Simulation summary

* B3N2As [I-4m2]: PBEsol frequency of the lowest Γ-point optical mode (negative values denote imaginary frequencies) 255.0 cm^-1, lattice thermal conductivity (κxx + κyy + κzz)/3 at 300 K 113.6 W/mK, lattice thermal conductivity perpendicular to the c axis at 300 K 137.0 W/mK, isotropic average of the lattice thermal conductivity tensor at 300 K in the absence of isotopic disorder 118.2 W/mK
* Rb6OPo2 [P-3m1]: PET-MAD-S 1.6 (machine-learned potential) frequency of the lowest Γ-point optical mode (negative values denote imaginary frequencies) 29.28 cm^-1
* Sn3Pb3Se2Te4 [C2/m], +3% biaxial strain in the (010) plane, other dimensions held: r2SCAN frequency of the lowest Γ-point optical mode (negative values denote imaginary frequencies) -51.61 cm^-1
* Ga2CoNb [P4/mmm]: r2SCAN frequency of the lowest Γ-point optical mode (negative values denote imaginary frequencies) 113.8 cm^-1
* TlV2 [I4/mmm], on the lattice of Nb2Tl: MACE-MPA-0 (machine-learned potential) frequency of the lowest Γ-point optical mode (negative values denote imaginary frequencies) 68.15 cm^-1
* AgPt2Zr [P4/mmm]: PET-OMat-S (machine-learned potential) frequency of the lowest Γ-point optical mode (negative values denote imaginary frequencies) 94.89 cm^-1
* palladium diantimonide [Pnnm], -1.2% uniaxial strain along [010]: PET-OMAD-S (machine-learned potential) frequency of the lowest Γ-point optical mode (negative values denote imaginary frequencies) 66.55 cm^-1
* Hg4ZnCdSe4Te2 [Cm], at 4 GPa: PBEsol frequency of the lowest Γ-point optical mode (negative values denote imaginary frequencies) 12.44 cm^-1